Calculated properties

| formula | space group | case | theory | remark | result |
|---|---|---|---|---|---|
| ilmenite-type LiAsO3 | #148 | T/K = 600 | r2SCAN | - | median phonon MFP for thermal transport 21 nm; κ-weighted median phonon speed 4.5 km/s; median lifetime of the phonons responsible for heat conduction 4.3 ps |
| monoclinic Sr2NbVO6 | #12 | - | r2SCAN+U | - | heat of formation -3.2 eV atom⁻¹ |
| trigonal Y2IrPd3In2 | #156 | - | r2SCAN | - | average volume of yttrium atoms by Bader partitioning 15.2 Å^3; average volume of iridium atoms by Bader partitioning 25.0 Å^3; average volume of palladium atoms by Bader partitioning 21.9 Å^3; average volume of indium atoms by Bader partitioning 19.7 Å^3 |
| TiSnO4 | I41md | (110) surface, ending in 2 O over TiSn | r2SCAN | - | surface energy σ 1.1 J/m2 |
| monoclinic Ni3In2Te2 | #12 | biaxial ε∥ = +1.5%, (100) plane | PBEsol | - | atomic volume 19 Å³ per atom |
| orthorhombic CuHg2AlTe4 | #31 | - | r2SCAN+rVV10 | - | total magnetic moment per atom 0.0 μB/atom |
| MnNiPdSe6 | P312 | - | PBEsol+SOC | not the ground state | calculated bandgap 0.0 eV |
| cubic TiTaW2 | #216 | - | BEEF-vdW | - | heat of formation 0.0 eV atom⁻¹ |